DFT results

1. a-Al0.52La0.29Ta0.1Si0.09O1.645: r2SCAN (remark: a learned potential made the glass) calculated electronic gap counting tail states 4.278 eV
2. ordered Mg0.5Hg0.5Se [Pmn2_1]: G0W0 with spin-orbit coupling calculated band-gap energy 1.50 eV
3. IrY4Te2Se [P2/m], Ir-193 Mossbauer data: r2SCAN+rVV10 Ir IS vs. Ir metal 3.22 mm/s
4. Ti2Ru8Zn3InGa2 [I4/mmm]: r2SCAN 589 nm reflectivity 42.70 %, n at 589 nm 3.260, extinction coefficient k at 589 nm 2.147, n at 193 nm 1.506, extinction coefficient k at 193 nm 2.057
5. ordered InGaGeTe1.5Se1.5 [Amm2]: PBEsol DOS within ~0.4 eV of EF 0.327 states/eV per atom, highest Gamma-point phonon wavenumber of the calculated cell 170.5 cm⁻¹
6. GaZnPO [Pca2_1]: DD-PBE0 calculated minimum vertical band gap 1.998 eV
7. Cu2AgSbS4 [I-42m]: r2SCAN shortest Cu–S distance 2.30 Å, shortest Sb–S distance 2.41 Å, shortest Ag–S distance 2.54 Å
8. CaAu5 on BAs (110): r2SCAN with HSE06 band edges (remark: this method failed its lab check) n-type Schottky barrier 1.45 eV, p-type Schottky barrier 0.31 eV